First-principles data

crystal & space group & functional & optical reflectivity R at 450 nm [%] & optical reflectivity R at 550 nm [%] & optical reflectivity R at 633 nm [%] & optical reflectivity R at 650 nm [%] \\
\hline
TaWMoMn & No. 216 & r2SCAN & 61 & 60 & 65 & 65 \\